Simulation summary

| crystal | space group | system | theory | lowest zone-centre optic mode frequency (negative when imaginary) [cm^-1] |
|---|---|---|---|---|
| hcp Ti | - | under an applied pressure of 15 GPa | GFN1-xTB (tight binding) | 158.8 |
| CdHgSSe | R3m | - | MACE-MPA-0+D3(BJ) (machine-learned potential) | 25.06 |
| tetragonal ordered Nb0.5Ta0.5Al | I4/mmm, no. 139 | - | DFT (PBEsol) | 134.7 |
| monoclinic CuInW2O8 | P2, no. 3 | - | MACE-MPA-0 (machine-learned potential) | 81.73 |